Calculated properties

At the r2SCAN level, HgS2O7 (P21) shows a unit-cell volume of 307.8 Å³ and a number of formula units Z of 2. At the PBEsol level, MgGeBi2 (I-42d) shows a unit-cell volume of 545.3 Å³ and a number of formula units Z of 4. At the r2SCAN level, Sn3Hf3P5N3 (P-6) shows a unit-cell volume (14 atoms) of 328.3 Å³. According to SevenNet-0 (machine-learned potential), Co2PdSi6 (cobalt palladium silicide) (I4/mmm) has a unit-cell volume of 251.2 Å³ and a number of atoms in the cell of 18. At the r2SCAN+rVV10 level, CsCu2AuS2 (cesium copper gold sulfide) (C2/m) shows a unit-cell volume of 320.2 Å³ and a number of atoms in the cell of 12. According to r2SCAN, CrSi (chromium silicide) (P21/c) has a unit-cell volume of 93.62 Å³ and a number of atoms in the cell of 8. At the PBE level, ordered Ge0.2Si0.8C (R3m) shows a unit-cell volume (hexagonal axes, 30 atoms) of 325.0 Å³. According to MACE-MPA-0+D3(BJ) (machine-learned potential), Ag2Al2S3Se (C2) has a unit-cell volume of 347.3 Å³, a number of formula units Z of 2 and a volume per atom of 21.70 Å³. According to LDA, Zr2MoRu3Si3 (zirconium molybdenum ruthenium silicide) (Amm2) has a unit-cell volume of 265.5 Å³ and a number of formula units Z of 2. According to r2SCAN+U, MnV2O6 (manganese vanadium oxide) (I-42d) has a unit-cell volume (Z = 4) of 839.5 Å³. At the MACE-MPA-0 (machine-learned potential) level, HgBiOSe (C2) (remark: doubtful) shows a unit-cell volume of 403.6 Å³ and a number of formula units Z of 4. At the r2SCAN level, CdMoTeO6 (P-421m) shows a unit-cell volume of 255.1 Å³, a number of formula units Z of 2 and a volume per atom of 14.17 Å³. At the r2SCAN level, KGd(CO3)F2 (Fddd) shows a unit-cell volume (Z = 16) of 1704 Å³. According to LDA, WNbS4 (P-6m2) has a unit-cell volume of 105.6 Å³ and a number of atoms in the cell of 6. At the r2SCAN level, Tl7Fe2O2Cl8 (Immm) shows a unit-cell volume (38 atoms) of 915.8 Å³ and a volume per atom of 24.10 Å³. At the MS0 level, Ti2C (R-3m) shows a unit-cell volume (hexagonal axes) of 118.5 Å³ and a number of formula units Z of 3. At the PBEsol level, Zr2NiZnGe2 (zirconium nickel zinc germanide) (Immm) shows a unit-cell volume (Z = 2) of 192.5 Å³ and a volume per atom of 16.04 Å³. According to r2SCAN, Ba3Si3F2 (Cmcm) has a unit-cell volume of 841.0 Å³, a number of atoms in the cell of 32 and a volume per atom of 26.28 Å³. At the PET-MAD-S 1.6+D3(BJ) (machine-learned potential) level, Sb2Te3 (R-3m) shows a unit-cell volume (hexagonal axes) of 493.3 Å³ and a number of atoms in the cell of 15. According to r2SCAN+U+rVV10, Cs4AgCu(HF2)F7 (Pmmm) has a unit-cell volume of 627.5 Å³ and a number of atoms in the cell of 32. At the PBEsol level, CaMg3H4As4 (P2) shows a unit-cell volume (12 atoms) of 219.1 Å³. According to SevenNet-0 (machine-learned potential), Ba3O2Te (I4/mmm) has a unit-cell volume of 389.5 Å³, a number of atoms in the cell of 12 and a volume per atom of 32.46 Å³. According to r2SCAN, intermetallic TiTaPtAl5 (Pmm2) has a unit-cell volume (Z = 1) of 124.5 Å³. According to optB88-vdW, NbZrTa2N4 (niobium zirconium tantalum nitride) (Pmm2) has a unit-cell volume (Z = 1) of 89.05 Å³. According to MACE-MPA-0 (machine-learned potential), V2SbTeS (P21/m) (remark: doubtful: it relaxed to a cell whose proportions differ from the given one's by over 8%) has a unit-cell volume (10 atoms) of 214.4 Å³. At the r2SCAN level, Sc3CuO (scandium copper oxide) (Cmcm) shows a unit-cell volume (Z = 4) of 321.0 Å³. At the PET-OMat (a learned potential that was trained on PBE), at its own relaxed structure and not DFT's level, inverse Heusler Fe2CoGa shows a unit-cell volume (Z = 4) of 185.1 Å³. According to r2SCAN+rVV10, Cs2SrCl4 (cesium strontium chloride) (Pbam) has a unit-cell volume of 516.5 Å³ and a number of formula units Z of 2. At the r2SCAN level, La2TeF4 (R-3m) shows a unit-cell volume (hexagonal axes) of 380.1 Å³, a number of atoms in the cell of 21 and a volume per atom of 18.10 Å³. At the r2SCAN level, intermetallic Ta2Zn3Al (R-3m) shows a unit-cell volume (hexagonal axes) of 265.3 Å³ and a number of formula units Z of 3. At the GFN1-xTB (tight binding) level, 3C-SiC (F-43m) shows a unit-cell volume of 90.16 Å³ and a number of formula units Z of 4. At the r2SCAN level, LaMgCuP2 (P3m1) shows a unit-cell volume (Z = 1) of 103.1 Å³.